DFT results

r2SCAN run on orthorhombic bismuth ruthenium oxide BiRu₂O₇ (I2₁2₁2₁) finished: crystal density = 6.58 g/cc
r2SCAN run on orthorhombic Hf₂N₂Te (Immm) finished: crystal density = 8.90 g/cc, energy above the lowest-energy combination of other phases = -34 meV per atom, cohesion energy = 6.56 eV/atom